{"formula": "a-SiO₂/largely crystalline HfO₂ with a dipole layer of Li oxide dosed at 3.6×10¹⁴ cations cm⁻²", "xc": "DFT-r2SCAN", "remark": "a learned potential made the glass; this method failed its lab check", "threshold shift [V]": -0.721, "added thickness [Å]": 0.478, "energy per cation from its crystalline oxide [eV]": -0.638}